Computed values

## Au7Zn in No. 225
r2SCAN meta-GGA results
states at the Fermi level per eV per atom of its element (Au 5d): 0.099
states at the Fermi level per eV per atom of its element (Zn 3d): 0.003

## Sr2GeTe2S2 in P21/m
r2SCAN+rVV10 results
electron mass (along c): 0.14 m_e
electron mass (along b): 0.95 m_e
electron mass (normal to the bc plane): 1.4 m_e

## CuNi2Sc in No. 123
r2SCAN meta-GGA results
plasma frequency: 2.81 eV
rms Fermi velocity: 3.44 ×10⁵ m/s
resistivity times mean free path: 32.1 ×10⁻¹⁶ Ω m²
lowest plasma frequency: 2.75 eV
highest plasma frequency: 2.84 eV
resistivity times mean free path along best axis: 27.0 ×10⁻¹⁶ Ω m²

## CdNZr2 in No. 63
r2SCAN meta-GGA results
density of states within about 0.2 eV of the Fermi level: 0.466 states/eV per atom
shear modulus (Hill average): 82.09 GPa
Young's modulus (Hill average): 204.1 GPa
Poisson's ratio (Hill average): 0.243
longitudinal speed of sound in a polycrystal: 5.668 km/s
transverse speed of sound in a polycrystal: 3.301 km/s

## Br2Cl4HfRb2 in No. 12, cell parameters taken from Cs2HfCl4Br2
DFT-LDA results
theoretical smallest direct gap: 3.631 eV

## LiPaBr6 in C2/m
r2SCAN+rVV10 results
hole mass (along [10−1]): 1.3 m_e
hole mass (along [101]): 3.6 m_e
hole mass (along b): 5.0 m_e

## BeN4WZn2 in No. 31
r2SCAN meta-GGA results
hole mass (along a): 0.72 m_e
hole mass (along b): 1.4 m_e
hole mass (along c): 1.8 m_e

## glassy O60Al40, substitutional osmium on the aluminum site, site average
HSE06 hybrid DFT results
remark: this method missed its lab check; a learned potential made the glass
vertical level above valence band (charge +1 to 0): 4.33 eV
vertical level below conduction band (charge +1 to 0): 1.13 eV
vertical level above valence band (charge 0 to +1): 1.57 eV
vertical level below conduction band (charge 0 to +1): 3.89 eV
vertical level above valence band (charge -1 to 0): 2.43 eV
vertical level below conduction band (charge -1 to 0): 3.03 eV

## BaCa4Zn5 in P4/mmm
r2SCAN meta-GGA results
states at the Fermi level per eV per atom of its element (Ba 5d): 0.86
states at the Fermi level per eV per atom of its element (Ca 3d): 0.60
states at the Fermi level per eV per atom of its element (Zn 3d): 0.005

## Zn7BeTeSe7 in P3m1
HSE06 hybrid DFT results
theoretical least direct gap: 1.48 eV
theoretical band gap with spin-orbit coupling: 1.17 eV

## Ca2MgNi4Sn3 in No. 115
LAK results
remark: doubtful: it includes the strain energy of another functional's geometry
energy of formation: -0.2 eV/atom

## C8H17Cl4N3O4Sn in No. 46
r2SCAN+rVV10 results
theoretical band gap: 4.1 eV

## BaGe2O5 in Cmce, electrons
HSE06 with spin–orbit coupling results
Seebeck coefficient at 900 K (doping 1e+18 per cm³): -496 μV/K
Seebeck coefficient at 900 K (doping 1e+19 per cm³): -301 μV/K
Seebeck coefficient at 900 K (doping 1e+20 per cm³): -125 μV/K

## BaRu2BP in I4mm
r2SCAN meta-GGA results
absorption of a small sphere in water (400 to 700 nm): 15 μm²/μm³
absorption of a small sphere in water (700 to 1350 nm): 6.3 μm²/μm³

## O24P6SbV3 in No. 1
HSE06 hybrid DFT results
theoretical least direct gap: 1.85 eV
theoretical band gap with spin-orbit coupling: 1.83 eV

## H5PaTc in No. 71
r2SCAN meta-GGA results
mean interband ε2 from 800 to 2500 nm: 16